Simulation summary

* Y4GeS3 (R-3m): r2SCAN Vzz(Ge) 1.12 ×10²¹ V/m², quadrupole asymmetry parameter for germanium 0.00, Ge quadrupolar coupling constant CQ (absolute value) 5.29 MHz, maximum germanium nuclear quadrupole resonance (NQR) frequency 0.881 MHz
* In2CuCa (Cmcm), (010) surface plane: RPBE COOH adsorption energy using the revised PBE functional of Hammer, Hansen and Nørskov -1.00 eV, HCOO adsorption energy using the revised PBE functional of Hammer, Hansen and Nørskov -2.85 eV, E_ads(COOH) − E_ads(HCOO) (RPBE) 1.854 eV